formula & symmetry & functional & volume [Å³ per atom] \\
\hline
Cs2CdMnBr6 & R-3m & r²SCAN+U+rVV10 & 32.6 \\
AlSi6 & I41/amd & r2SCAN & 20.9 \\
AlB2 & P6/mmm & PET-OMat-S (machine-learned potential) & 8.6 \\
GaAlN2 & R3m & r2SCAN & 10.9 \\